According to SevenNet-l3i5+D3(BJ) (machine-learned potential), InGa6As3Sb4 [R3m, #160] has a volume of the unit cell (hexagonal axes) of 1117 Å³ and a number of atoms in the cell of 42. At the PET-OMat-S (machine-learned potential) level, CaAuCuSi2 [F222] shows a volume of the unit cell (Z = 4) of 355.3 Å³.